With r2SCAN+U, we obtain for tetragonal ferrous aluminate (FeAl2O4) (space group I41/amd) a m_e* (∥ ab) of 1.1 m_0 and a m_e*[001] of 1.1 m_0.
With r2SCAN+rVV10, we obtain for rhombohedral AcBrClF (space group R3m) a m_e* (∥ ab) of 0.72 m_0 and a m_e*[001] of 1.2 m_0.